formula; symmetry; functional; result
CsAs3O8; C2/c, No. 15; r²SCAN; "conduction-band density-of-states effective mass 0.51 m_e; 300 K effective density of conduction-band states N_C 9.1e+18 cm^-3; energy of the next conduction band above the lowest one 1.88 eV; hole effective mass 3.3 m_e; m_h* (DOS) 3.3 m_e; valence-band effective DOS at 300 K 1.5e+20 cm^-3"
KCa2PuBr8; P2/m, No. 10; r2SCAN+rVV10; "conduction-band density-of-states effective mass 13 m_e; 300 K effective density of conduction-band states N_C 1.1e+21 cm^-3; energy offset of the next same-spin conduction band 0.03 eV; energy separation to the opposite-spin conduction band minimum 1.67 eV; m_h* (DOS) 19 m_e; valence-band effective DOS at 300 K 2.1e+21 cm^-3"
sodium calcium phosphate; Cmcm, No. 63; r²SCAN; "conduction-band density-of-states effective mass 0.50 m_e; 300 K effective density of conduction-band states N_C 9e+18 cm^-3; energy of the next conduction band above the lowest one 1.16 eV; hole effective mass 4.7 m_e; m_h* (DOS) 6.9 m_e; valence-band effective DOS at 300 K 4.5e+20 cm^-3"
K2Mo3As4O20; C2/c, No. 15; r²SCAN; "conduction-band density-of-states effective mass 5.9 m_e; 300 K effective density of conduction-band states N_C 3.6e+20 cm^-3; energy of the next conduction band above the lowest one 0.00 eV; hole effective mass 26 m_e; m_h* (DOS) 12 m_e; valence-band effective DOS at 300 K 1.1e+21 cm^-3"
Rb2YbI4; I4/mmm, No. 139; r2SCAN+rVV10; "conduction-band density-of-states effective mass 1.2 m_e; 300 K effective density of conduction-band states N_C 3.2e+19 cm^-3; energy of the next conduction band above the lowest one 0.03 eV; m_h* (DOS) 34 m_e; valence-band effective DOS at 300 K 4.9e+21 cm^-3; splitting of the top two valence bands 0.00 eV"
C10H8Cl4N2Zn; P-1, No. 2; r2SCAN+rVV10; "conduction-band density-of-states effective mass 7.1 m_e; 300 K effective density of conduction-band states N_C 4.7e+20 cm^-3; energy of the next conduction band above the lowest one 0.16 eV; hole effective mass 7.5 m_e; m_h* (DOS) 6.5 m_e; valence-band effective DOS at 300 K 4.2e+20 cm^-3"
Ca2GdSbO6; Pc, No. 7; r²SCAN; "conduction-band density-of-states effective mass 0.69 m_e; 300 K effective density of conduction-band states N_C 1.4e+19 cm^-3; energy offset of the next same-spin conduction band 0.11 eV; energy separation to the opposite-spin conduction band minimum 0.11 eV; hole effective mass 5.4 m_e; m_h* (DOS) 6.9 m_e"
LiCaMoO4Cl; P21/m; r²SCAN; "conduction-band density-of-states effective mass 6.5 m_e; 300 K effective density of conduction-band states N_C 4.2e+20 cm^-3; energy of the next conduction band above the lowest one 0.08 eV; hole effective mass 12 m_e; m_h* (DOS) 9.8 m_e; valence-band effective DOS at 300 K 7.7e+20 cm^-3"
BaCaCuF7; P21/c, No. 14; r²SCAN; "conduction-band density-of-states effective mass 16 m_e; 300 K effective density of conduction-band states N_C 1.6e+21 cm^-3; energy offset of the next same-spin conduction band 0.00 eV; hole effective mass 21 m_e; m_h* (DOS) 14 m_e; valence-band effective DOS at 300 K 1.3e+21 cm^-3"
LiAsF6; R-3; r²SCAN; "conduction-band density-of-states effective mass 1.2 m_e; 300 K effective density of conduction-band states N_C 3.3e+19 cm^-3; hole effective mass 26 m_e; m_h* (DOS) 48 m_e; valence-band effective DOS at 300 K 8.4e+21 cm^-3; splitting of the top two valence bands 0.00 eV"
C8H12N2O6; P21/c, No. 14; r2SCAN+rVV10; "conduction-band density-of-states effective mass 11 m_e; 300 K effective density of conduction-band states N_C 8.9e+20 cm^-3; energy of the next conduction band above the lowest one 0.00 eV; m_h* (DOS) 27 m_e; valence-band effective DOS at 300 K 3.5e+21 cm^-3; splitting of the top two valence bands 0.00 eV"
Ba2BiTcO6; I4/m, No. 87; r²SCAN; "conduction-band density-of-states effective mass 4.4 m_e; 300 K effective density of conduction-band states N_C 2.3e+20 cm^-3; energy offset of the next same-spin conduction band 0.76 eV; hole effective mass 6.2 m_e; m_h* (DOS) 12 m_e; valence-band effective DOS at 300 K 1.1e+21 cm^-3"
Tl3SeBr; C2/m, No. 12; r2SCAN+rVV10; "conduction-band density-of-states effective mass 1.5 m_e; 300 K effective density of conduction-band states N_C 4.4e+19 cm^-3; energy of the next conduction band above the lowest one 0.43 eV; hole effective mass 0.38 m_e; m_h* (DOS) 0.59 m_e; valence-band effective DOS at 300 K 1.1e+19 cm^-3"
Ce(CN2)F; Cmcm, No. 63; r²SCAN; "conduction-band density-of-states effective mass 18 m_e; 300 K effective density of conduction-band states N_C 2e+21 cm^-3; energy offset of the next same-spin conduction band 0.01 eV; m_h* (DOS) 39 m_e; valence-band effective DOS at 300 K 6.1e+21 cm^-3; E(VB) − E(VB−1) in the spin channel of the valence-band maximum 0.00 eV"
BaAuScSe3; P21/m, No. 11; r2SCAN+rVV10; "conduction-band density-of-states effective mass 0.63 m_e; 300 K effective density of conduction-band states N_C 1.3e+19 cm^-3; energy of the next conduction band above the lowest one 0.36 eV; hole effective mass 0.50 m_e; m_h* (DOS) 0.73 m_e; valence-band effective DOS at 300 K 1.6e+19 cm^-3"
C4H8Cl3NO; Cc; r2SCAN+rVV10; "conduction-band density-of-states effective mass 7.6 m_e; 300 K effective density of conduction-band states N_C 5.3e+20 cm^-3; energy of the next conduction band above the lowest one 0.00 eV; hole effective mass 5.8 m_e; m_h* (DOS) 4.9 m_e; valence-band effective DOS at 300 K 2.7e+20 cm^-3"